First-principles data

When Ir4CoAl5 [P4/mmm, #123] is calculated with GGA-PBEsol, the magnetic moment per formula unit is 0.25 μB. We ran HISS on MgSc3Co2 [P4/mmm, #123] and found that its magnetic moment per formula unit is 1.10 μB. When Tm5Al2Si [Cmcm] is calculated with r2SCAN meta-GGA (remark: 4f moments left out), the magnetic moment is 0.00 μB per formula unit. When MnBr2 [P-3m1] is calculated with rev-vdW-DF2 (remark: not the ground state), the magnetic moment per formula unit is 5.00 μB.